First-principles data

Q: What does r2SCAN+rVV10 give for CdPaRb2Se4 (P2/m)?
A: The ΔE_hull is 30 meV atom⁻¹, the cohesive energy is 3.96 eV per atom, the theoretical density is 5.67 g/cm³ and the spin-orbit-corrected formation energy per atom is -1.375 eV per atom.

Q: What does r2SCAN give for Cu2Na2S4U (C2/m)?
A: The ΔE_hull is 8 meV atom⁻¹, the cohesive energy is 4.25 eV per atom, the theoretical density is 4.97 g/cm³ and the spin-orbit-corrected formation energy per atom is -1.224 eV per atom.

Q: What does r2SCAN give for As2Ba2OZn2 (P63/mmc)?
A: The ΔE_hull is 0.0 meV atom⁻¹, the cohesive energy is 3.63 eV per atom and the theoretical density is 5.82 g/cm³.

Task: estimate the r2SCAN result for HKO3Si (Cmce).
Answer: ΔE_hull 0.0 meV atom⁻¹, cohesive energy 5.07 eV per atom and theoretical density 2.48 g/cm³

Q: What does r2SCAN+rVV10 give for B2Cl8RbTl (P-3)?
A: The ΔE_hull is 24 meV atom⁻¹, the cohesive energy is 3.59 eV per atom, the theoretical density is 3.09 g/cm³ and the spin-orbit-corrected formation energy per atom is -1.380 eV per atom.

Task: estimate the r2SCAN result for Ag2FO3V (P21/c).
Answer: ΔE_hull 0.0 meV atom⁻¹, cohesive energy 4.51 eV per atom and theoretical density 6.09 g/cm³

In the lab, KS4SiYb (monoclinic) shows a density of 3.621 g/cm³ (single crystal, calculated from X-ray cell, X-ray diffraction).
Q: What does r2SCAN give for KS4SiYb (P21)?
A: The ΔE_hull is 0.0 meV atom⁻¹, the cohesive energy is 4.27 eV per atom, the theoretical density is 3.54 g/cm³ and the spin-orbit-corrected formation energy per atom is -1.514 eV per atom.

Q: What does r2SCAN+U give for CaMnF5 (P21/c)?
A: The ΔE_hull is 0.0 meV atom⁻¹ and the theoretical density is 3.16 g/cm³.